First-principles data

Tb2Tl in Pmmn | r2SCAN meta-GGA | λ_dip (reflectance): 410 nm | reflectivity at the dip wavelength: 40 %
MgIrZn4 in No. 191 | r2SCAN meta-GGA | λ_dip (reflectance): 420 nm | reflectivity at the dip wavelength: 48 %